We ran MACE-MPA-0 (machine-learned potential) on lithium metavanadate (LiVO₃) in R-3 and found that its unit cell volume (hexagonal axes) is 308.9 Å³, its number of formula units Z is 6 and its volume per atom is 10.30 Å³. When Sr2YCo3O8 in I4/mcm is calculated with PBE+U, the volume of the unit cell (Z = 4) is 691.0 Å³. We ran DFT (PBEsol) on YZn₂Si₂ in P4/mmm and found that its volume of the conventional unit cell (Z = 1) is 84.73 Å³. When In₃Pd₄MgBa₂ in P-4m2 is calculated with DFT (r2SCAN), the cell volume (Z = 1) is 245.5 Å³. When BiPbLa₄ in I4mm is calculated with DFT (r2SCAN), the conventional cell volume (Z = 2) is 418.3 Å³ and the volume per atom is 34.86 Å³. We ran DFT (PBEsol) on Sn₃HfS₇Se in R3m and found that its unit cell volume (hexagonal axes) is 842.3 Å³, its number of formula units Z is 3 and its volume per atom is 23.40 Å³. We ran HSEsol on Ni₃Ce₇ in P6₃mc and found that its unit cell volume (Z = 2) is 527.0 Å³ and its volume per atom is 26.35 Å³. We ran SCAN+rVV10 on AgCd2InO4 in I-42m and found that its unit cell volume is 258.7 Å³, its number of atoms in the cell is 16 and its volume per atom is 16.17 Å³.